First-principles data

Dy2Os2Sn [C2/c] by PBEsol (remark: 4f moments left out) -> total spin moment 0.00 μB per formula unit
Eu2MgGa3 [Cm] by HSE06 (remark: the magnetic order is undecided) -> total magnetic moment 0.00 μB per formula unit
SrDyAuTe3 [Pnma] by r2SCAN+rVV10 (remark: 4f moments left out) -> total magnetic moment 0.00 μB per formula unit
BaMn2As2 [I4/mmm] by r²SCAN (remark: not the ground state) -> total magnetic moment per formula unit 6.74 μB
CaLaFeMoO6 [P2_1] by r2SCAN+U -> magnetic moment 3.0 μB per formula unit
CoAuSe2Br4 [Fdd2] by r2SCAN+rVV10 -> total magnetic moment 0.00 μB per formula unit
LiLaTe2 [R-3m] by r²SCAN -> total magnetic moment 0.00 μB per formula unit
BaLa3Ir [C2/m] by r²SCAN -> total magnetic moment per formula unit 0.00 μB
Ti4CoZn [P4/mmm] by r²SCAN -> total spin moment 0.00 μB per formula unit
VW3Cr4 [P4/mmm] by r²SCAN -> total spin moment 0.92 μB/formula unit
AsTe [Fm-3m] by r2SCAN+rVV10 -> net magnetic moment 0.00 μB/formula unit
LaGeSbO6 [P312] by r2SCAN+rVV10 -> total magnetization 0.00 μB per formula unit
AgBi2RuO8 [Cmmm] by r²SCAN -> magnetic moment per formula unit 0.00 μB
Cr11MnAs7 [Pm] by PBE (remark: another spin order may be lower) -> total magnetic moment 9.1 μB/formula unit
CsLaTiO4 [P4/nmm] by r²SCAN -> net moment 0.00 μB/formula unit
CrCo7 [P-6m2] by r²SCAN (remark: doubtful) -> net magnetic moment 8.09 μB per formula unit